According to HSE06+SOC, In0.625Ga0.375As/In0.6875Al0.3125P on InP(001) has a CBO (In₀.₆₈₇₅Al₀.₃₁₂₅P − In₀.₆₂₅Ga₀.₃₇₅As) of 0.795 eV, a VBO (In₀.₆₂₅Ga₀.₃₇₅As − In₀.₆₈₇₅Al₀.₃₁₂₅P) of 0.504 eV, a computed band gap of In₀.₆₂₅Ga₀.₃₇₅As of 0.536 eV and a computed band gap of In₀.₆₈₇₅Al₀.₃₁₂₅P of 1.83 eV.